{"compound": "MgCl2 (magnesium dichloride)", "space_group": "No. 164", "method": "DFT-PBE", "unit-cell volume [Å³]": 79.59, "number of formula units Z": 1}